At the r2SCAN+rVV10 level, C₁₈H₂₄N₄O₈S₂ in P1̄ shows an elastic stiffness C11 of 28.8 GPa, an elastic stiffness C12 of 16.3 GPa, an elastic stiffness C13 of 15.6 GPa, an elastic stiffness C22 of 24.9 GPa, an elastic stiffness C23 of 11.1 GPa and an elastic stiffness C33 of 26.4 GPa.
According to r2SCAN+U, MnIn₂F₈ in C2/m has an elastic stiffness C46 of 8.4 GPa.
At the DFT-r2SCAN level, CoRu₃As₈ in P2/m shows an elastic stiffness C11 of 317 GPa, an elastic stiffness C12 of 110 GPa, an elastic stiffness C13 of 90.5 GPa, an elastic stiffness C22 of 244 GPa, an elastic stiffness C23 of 45.6 GPa and an elastic stiffness C33 of 380 GPa.
At the DFT-r2SCAN level, SrSc2O4 in Pnma shows an elastic stiffness C11 of 253 GPa, an elastic stiffness C12 of 75.3 GPa, an elastic stiffness C13 of 99.4 GPa, an elastic stiffness C22 of 327 GPa, an elastic stiffness C23 of 100 GPa and an elastic stiffness C33 of 275 GPa.
At the DFT-r2SCAN level, La4RuAu in C2/c shows an elastic stiffness C11 of 68.4 GPa, an elastic stiffness C12 of 36.0 GPa, an elastic stiffness C13 of 25.5 GPa, an elastic stiffness C22 of 75.4 GPa, an elastic stiffness C23 of 24.5 GPa and an elastic stiffness C33 of 55.2 GPa.
At the r2SCAN+U+rVV10 level, C10H16CoO10 in P-1 shows an elastic stiffness C44 of 8.4 GPa, an elastic stiffness C55 of 27.0 GPa, an elastic stiffness C66 of 11.5 GPa, an elastic stiffness C14 of 6.4 GPa, an elastic stiffness C15 of 20.8 GPa and an elastic stiffness C16 of 8.3 GPa.
According to DFT-r2SCAN, SrCu₂Zn₃ in Cmcm has an elastic stiffness C11 of 102 GPa, an elastic stiffness C12 of 47.6 GPa, an elastic stiffness C13 of 40.5 GPa, an elastic stiffness C22 of 115 GPa, an elastic stiffness C23 of 67.7 GPa and an elastic stiffness C33 of 120 GPa.
At the r2SCAN+U level, ScCr₂VO₆ in R3 shows an elastic stiffness C15 of 3.6 GPa.
At the DFT-r2SCAN level, Zr₅Mn₄Al in Pmmm shows an elastic stiffness C44 of 73.1 GPa, an elastic stiffness C55 of 41.3 GPa and an elastic stiffness C66 of 80.4 GPa.
At the DFT-r2SCAN level, Mg₈Ni₂Rh in C2/m shows an elastic stiffness C44 of 38.4 GPa, an elastic stiffness C55 of 9.2 GPa, an elastic stiffness C66 of 48.9 GPa, an elastic stiffness C15 of -13.4 GPa, an elastic stiffness C25 of 8.8 GPa and an elastic stiffness C35 of 2.2 GPa.
At the r2SCAN+U level, Mn₄SnO₈ in C2/m shows an elastic stiffness C11 of 159 GPa, an elastic stiffness C12 of 53.5 GPa, an elastic stiffness C13 of 17.3 GPa, an elastic stiffness C22 of 315 GPa, an elastic stiffness C23 of 54.8 GPa and an elastic stiffness C33 of 121 GPa.
At the r2SCAN+rVV10 level, Y₈Sn₃BiTe₄ in R3̄m shows an elastic stiffness C11 of 106 GPa, an elastic stiffness C12 of 31.3 GPa, an elastic stiffness C13 of 42.0 GPa, an elastic stiffness C33 of 92.8 GPa, an elastic stiffness C44 of 50.6 GPa and an elastic stiffness C14 of -17.4 GPa.
According to DFT-r2SCAN, NiPtGa₆ in C2/m has an elastic stiffness C44 of 14.1 GPa, an elastic stiffness C55 of 39.0 GPa, an elastic stiffness C66 of 29.2 GPa, an elastic stiffness C15 of 44.4 GPa, an elastic stiffness C25 of 1.1 GPa and an elastic stiffness C35 of 17.7 GPa.
At the DFT-r2SCAN level, SrPd₄Ga₈ in I4/mmm shows an elastic stiffness C11 of 179 GPa, an elastic stiffness C12 of 71.4 GPa, an elastic stiffness C13 of 62.2 GPa, an elastic stiffness C33 of 171 GPa, an elastic stiffness C44 of 40.9 GPa and an elastic stiffness C66 of 40.4 GPa.
According to DFT-r2SCAN, BaCaCuF7 in P21/c has an elastic stiffness C46 of -7.4 GPa.
At the DFT-r2SCAN level, clinopyroxene CaMgGe₂O₆ shows an elastic stiffness C44 of 67.0 GPa, an elastic stiffness C55 of 44.1 GPa, an elastic stiffness C66 of 63.6 GPa, an elastic stiffness C15 of 19.0 GPa, an elastic stiffness C25 of 9.5 GPa and an elastic stiffness C35 of 10.2 GPa.
According to r2SCAN+rVV10, La2SiTe in R-3m has an elastic stiffness C11 of 98.0 GPa, an elastic stiffness C12 of 30.6 GPa, an elastic stiffness C13 of 41.1 GPa, an elastic stiffness C33 of 88.5 GPa, an elastic stiffness C44 of 46.6 GPa and an elastic stiffness C14 of 18.3 GPa.
At the DFT-r2SCAN level, Hf₂CuGe₂ in C2/m shows an elastic stiffness C46 of -6.2 GPa.
According to r2SCAN+rVV10, Sr2CaLaSe4 in P2/m has an elastic stiffness C44 of 47.6 GPa, an elastic stiffness C55 of 45.9 GPa, an elastic stiffness C66 of 35.3 GPa, an elastic stiffness C15 of -15.8 GPa, an elastic stiffness C25 of 17.0 GPa and an elastic stiffness C35 of 0.1 GPa.
At the DFT-r2SCAN level, Ca₃AuO in Pm3̄m shows an elastic stiffness C11 of 97.3 GPa, an elastic stiffness C12 of 44.0 GPa and an elastic stiffness C44 of 38.2 GPa.
According to DFT-r2SCAN, TiIn in P4/mmm has an elastic stiffness C11 of 191 GPa, an elastic stiffness C12 of 35.6 GPa, an elastic stiffness C13 of 66.1 GPa, an elastic stiffness C33 of 136 GPa, an elastic stiffness C44 of 74.0 GPa and an elastic stiffness C66 of 37.5 GPa.
At the DFT-r2SCAN level, ScTiAs in P4/nmm shows an elastic stiffness C11 of 172 GPa, an elastic stiffness C12 of 97.0 GPa, an elastic stiffness C13 of 67.4 GPa, an elastic stiffness C33 of 229 GPa, an elastic stiffness C44 of 74.0 GPa and an elastic stiffness C66 of 102 GPa.
At the DFT-r2SCAN level, Ti₁₀C₉ in C2/c shows an elastic stiffness C46 of -6.6 GPa.
At the r2SCAN+rVV10 level, CsTaI6 in C2/c shows an elastic stiffness C46 of -0.8 GPa.
At the DFT-r2SCAN level, Nb3Mo4 in R-3 shows an elastic stiffness C15 of -27.2 GPa.
According to DFT-r2SCAN, Sc₅TiP₆ in C2/m has an elastic stiffness C46 of 20.0 GPa.
At the DFT-r2SCAN level, Mo₂GaC MAX phase in P6₃/mmc shows an elastic stiffness C11 of 312 GPa, an elastic stiffness C12 of 104 GPa, an elastic stiffness C13 of 177 GPa, an elastic stiffness C33 of 312 GPa and an elastic stiffness C44 of 137 GPa.
At the DFT-r2SCAN level, BaSr₄U₃O₁₄ in Cmce shows an elastic stiffness C11 of 153 GPa, an elastic stiffness C12 of 75.4 GPa, an elastic stiffness C13 of 71.3 GPa, an elastic stiffness C22 of 173 GPa, an elastic stiffness C23 of 79.1 GPa and an elastic stiffness C33 of 140 GPa.
According to r2SCAN+rVV10, SrCa₃Ni in P1̄ has an elastic stiffness C45 of 1.0 GPa, an elastic stiffness C46 of -1.1 GPa and an elastic stiffness C56 of -2.7 GPa.
According to DFT-r2SCAN, CuZnAs₂O₇ in P2₁/c has an elastic stiffness C11 of 223 GPa, an elastic stiffness C12 of 118 GPa, an elastic stiffness C13 of 76.3 GPa, an elastic stiffness C22 of 214 GPa, an elastic stiffness C23 of 89.4 GPa and an elastic stiffness C33 of 120 GPa.
According to r2SCAN+U, AgNiPdO₄ in Imma has an elastic stiffness C11 of 162 GPa, an elastic stiffness C12 of 111 GPa, an elastic stiffness C13 of 125 GPa, an elastic stiffness C22 of 250 GPa, an elastic stiffness C23 of 158 GPa and an elastic stiffness C33 of 188 GPa.
At the r2SCAN+rVV10 level, Li₂(N₂H₄)(BH₄)₂ in P2₁2₁2₁ shows an elastic stiffness C44 of 5.5 GPa, an elastic stiffness C55 of 9.1 GPa and an elastic stiffness C66 of 13.2 GPa.